Calculated properties

[r2SCAN+rVV10] Y4SnTe2Se in P2/m: energy above hull = 19 meV/atom, cohesive energy = 5.13 eV/atom, states at Fermi level = 0.37 per eV per atom, unenhanced Sommerfeld coefficient = 6.88 mJ/(mol K²), density = 5.99 g/cm³, formation energy with spin-orbit coupling = -1.562 eV/atom
[DFT (r2SCAN)] Mg3Rh2Ag in P4/mmm: energy above hull = 15 meV/atom, cohesive energy = 3.57 eV/atom, states at Fermi level = 0.30 per eV per atom, unenhanced Sommerfeld coefficient = 4.32 mJ/(mol K²), density = 6.81 g/cm³
[DFT (r2SCAN)] Y4AuS2 in Cmcm: energy above hull = 2 meV/atom, cohesive energy = 5.30 eV/atom, states at Fermi level = 0.44 per eV per atom, unenhanced Sommerfeld coefficient = 7.28 mJ/(mol K²), density = 6.05 g/cm³, formation energy with spin-orbit coupling = -1.627 eV/atom
[DFT (r2SCAN)] Zn5Ga2 in I4/mmm: energy above hull = 64 meV/atom, cohesive energy = 1.80 eV/atom, states at Fermi level = 0.28 per eV per atom, unenhanced Sommerfeld coefficient = 4.55 mJ/(mol K²), density = 7.27 g/cm³
[DFT (r2SCAN)] Sc4C2BiP in P-6m2: energy above hull = 50 meV/atom, cohesive energy = 5.54 eV/atom, states at Fermi level = 0.16 per eV per atom, unenhanced Sommerfeld coefficient = 2.96 mJ/(mol K²), density = 5.29 g/cm³, formation energy with spin-orbit coupling = -0.908 eV/atom
[DFT (r2SCAN)] Co4RhPt3 in C2/m: energy above hull = 63 meV/atom, cohesive energy = 5.23 eV/atom, states at Fermi level = 0.68 per eV per atom, unenhanced Sommerfeld coefficient = 12.88 mJ/(mol K²), density = 14.57 g/cm³, formation energy with spin-orbit coupling = -0.047 eV/atom
[DFT (r2SCAN)] HfNb2Al in P21/m: energy above hull = 55 meV/atom, cohesive energy = 5.92 eV/atom, states at Fermi level = 0.79 per eV per atom, unenhanced Sommerfeld coefficient = 7.44 mJ/(mol K²), density = 8.69 g/cm³, formation energy with spin-orbit coupling = -0.216 eV/atom
[DFT (r2SCAN)] Ba2YbCu3O7 in Pmmm: energy above hull = 9 meV/atom, cohesive energy = 4.87 eV/atom, states at Fermi level = 0.20 per eV per atom, unenhanced Sommerfeld coefficient = 6.1 mJ/(mol K²), density = 7.32 g/cm³